{"compound": "Ta4N5 (tantalum nitride)", "space_group": "#87", "method": "HSEsol", "D(E) averaged from about 0.4 eV below to about 0.4 eV above EF [states/eV per atom]": 0.150}
{"compound": "Ca6MgAl", "space_group": "I4/mmm", "method": "r2SCAN meta-GGA", "plasma frequency ωp [eV]": 3.61, "rms electron group velocity at EF [×10⁵ m/s]": 4.67, "ρ·λ [×10⁻¹⁶ Ω m²]": 19.0, "smallest principal plasma frequency [eV]": 3.26, "maximum plasma energy ħω_p [eV]": 4.22, "resistivity–mean free path product along the best axis [×10⁻¹⁶ Ω m²]": 14.9}
{"compound": "chalcopyrite zinc tin antimonide", "lab value": "band gap 0.4 eV (chalcopyrite, 298 K)", "method": "GW (G0W0@HSE06)", "calculated band gap [eV]": 0.63}
{"compound": "amorphous Sm0.9Ga0.1O1.5 on GaN", "method": "r2SCAN meta-GGA", "remark": "a learned potential made the glass", "insulator density [g/cm³]": 6.917, "insulator ε∞": 3.937}
{"compound": "Y2NiGaGe5", "space_group": "Amm2", "method": "r2SCAN meta-GGA", "unscreened Drude plasma energy [eV]": 4.24, "lowest principal unscreened plasma frequency [eV]": 1.94, "lowest volume plasmon energy Ep [eV]": 15.76, "plasmonic figure of merit −ε′/ε″ at 633 nm": 0.00, "solar absorptance of an opaque sample [%]": 41, "daylight transmission at 10 nm thickness [%]": 25}
{"compound": "CaAu2Al intermetallic", "space_group": "#62", "method": "r2SCAN meta-GGA", "single-crystal elastic constant C11 [GPa]": 120, "single-crystal elastic constant C12 [GPa]": 69.6, "single-crystal elastic constant C13 [GPa]": 58.3, "single-crystal elastic constant C22 [GPa]": 168, "single-crystal elastic constant C23 [GPa]": 69.3, "single-crystal elastic constant C33 [GPa]": 77.6}
{"compound": "Ba2ScO3F", "space_group": "I4mm", "system": "holes", "method": "r²SCAN + spin-orbit coupling", "thermoelectric power at 900 K and a carrier density of 1e+18 cm⁻³ [μV/K]": 789, "thermoelectric power at 900 K and a carrier density of 1e+19 cm⁻³ [μV/K]": 591, "thermoelectric power at 900 K and a carrier density of 1e+20 cm⁻³ [μV/K]": 393, "thermoelectric power at 900 K and a carrier density of 1e+21 cm⁻³ [μV/K]": 206}
{"compound": "YWN3 (yttrium tungsten nitride)", "space_group": "#15", "method": "r2SCAN meta-GGA", "E_hull [meV atom⁻¹]": 14, "cohesive energy [eV atom⁻¹]": 6.50, "crystal density [g/cm³]": 6.90, "DFT+SOC formation energy [eV atom⁻¹]": -1.198}
{"compound": "CuAu6Zn2 intermetallic", "space_group": "#12", "method": "r2SCAN meta-GGA", "N(EF) [per eV per atom]": 0.24}
{"compound": "KAsP2O8", "space_group": "#148", "method": "r2SCAN meta-GGA", "average atomic basin volume of potassium from Bader analysis [Å^3]": 21.7, "average atomic basin volume of arsenic from Bader analysis [Å^3]": 5.5, "average atomic basin volume of phosphorus from Bader analysis [Å^3]": 2.8, "average atomic basin volume of oxygen from Bader analysis [Å^3]": 15.1}
{"compound": "Cu5Au4Al intermetallic", "space_group": "#2", "system": "(122) slab", "method": "r2SCAN meta-GGA", "surface energy [J m⁻²]": 1.15}
{"compound": "Ti8CN6", "space_group": "#225", "method": "r²SCAN with the coupling to phonons", "linear specific heat coefficient at the r2SCAN level [mJ/(mol K²)]": 23.03}
{"compound": "Ba2Zn(BO3)2", "space_group": "R-3m", "method": "r2SCAN meta-GGA", "largest phonon frequency in the Brillouin zone [cm⁻¹]": 1323, "highest zone-center longitudinal optical phonon frequency [cm⁻¹]": 1323, "mean phonon frequency [cm⁻¹]": 436, "Debye characteristic temperature from the first moment of the phonon spectrum [K]": 837, "largest phonon band gap [cm⁻¹]": 233, "zero-point energy [meV atom⁻¹]": 81.2}
{"compound": "Ag2HgGeS4", "space_group": "Pc", "method": "HSE06 + spin-orbit coupling", "intrinsic σ/τ at 900 K [×10¹⁸ per Ω m s]": 0.00043}
{"compound": "Sn (100) (I41/amd) grown on GaSe (0001) (P-6m2)", "method": "r²SCAN+rVV10", "remark": "this method failed a lab check: work of separation", "interface separation energy [J m⁻²]": 0.33}
{"compound": "MgCu5 intermetallic", "space_group": "#65", "method": "r2SCAN meta-GGA", "NN Cu–Cu separation [angstrom]": 2.51, "nearest-neighbour bond length d(Mg–Cu) [angstrom]": 2.61}
{"compound": "MgCd3Te4", "space_group": "P-43m", "method": "LAK", "volume per atom [Å^3/atom]": 36.8}
{"compound": "Sr2Ti2AsF5", "space_group": "P2/c", "method": "r²SCAN+U", "volume per atom [Å^3/atom]": 16.6}
{"compound": "FeAsP", "space_group": "#14", "method": "r2SCAN meta-GGA", "hole effective mass mh* normal to the (001) plane [m0]": 1.6, "effective hole mass parallel to b [m0]": 1.7, "hole effective mass along [100] [m0]": 3.7}
{"compound": "Sc4Rh8Zn2AlGa", "space_group": "I4/mmm", "method": "OFR2", "D(E) averaged from about 0.4 eV below to about 0.4 eV above EF [states/eV per atom]": 0.320}
{"compound": "Nb2MoS6 (niobium molybdenum sulfide)", "space_group": "#12", "method": "r²SCAN+rVV10", "average interband contribution to Im(ε) in the 800–2500 nm range": 8.9}
{"compound": "FrCoAmS3 (francium cobalt americium sulfide)", "space_group": "#63", "method": "r²SCAN+rVV10", "volume per atom [Å^3/atom]": 27.3}
{"compound": "Hf2Ta2V3C7 (hafnium tantalum vanadium carbide)", "space_group": "#166", "system": "Zr substituting for Hf, 25% Zr substitution", "method": "r²SCAN+SOC", "D(E) averaged from about 0.4 eV below to about 0.4 eV above EF [states/eV per atom]": 0.423}
{"compound": "Y4Au3Zn intermetallic", "space_group": "#25", "method": "r2SCAN meta-GGA", "resistivity–mean free path product along the worst axis [×10⁻¹⁶ Ω m²]": 27.5}